First-principles data

Within PET-OMat-S (machine-learned potential), H₄InNa (Cmcm) is found to have a unit cell volume of 377.4 Å³ and a number of formula units Z of 4.